1. Cd3Mg3Se5Te (space group Cm): PET-MAD-S 1.6+D3(BJ) (machine-learned potential) volume of the unit cell (Z = 2) 675.1 Å³, volume per atom 28.13 Å³
2. Si4GeC3 (space group P-43m): HSE12s unit cell volume (8 atoms) 100.3 Å³
3. titanium aluminide (space group Pmmm): MACE-MPA-0 (machine-learned potential) volume of the unit cell (6 atoms) 99.84 Å³
4. Hf2TiSe2Te4 (space group C2/m): rVV10 unit cell volume (18 atoms) 519.1 Å³
5. SiGe5P8 (space group Pm): r2SCAN cell volume V 318.7 Å³, number of formula units Z 1
6. orthorhombic CsPbBr3 (space group Pnma): PBE0 cell volume V (20 atoms) 822.8 Å³, volume per atom 41.14 Å³
7. CuFeO(AsO4) (space group Pnnm): r2SCAN volume of the conventional unit cell (32 atoms) 426.2 Å³
8. Mg4Hg3Se3Te4 (space group R3m): PBEsol conventional cell volume (hexagonal axes, Z = 3) 1296 Å³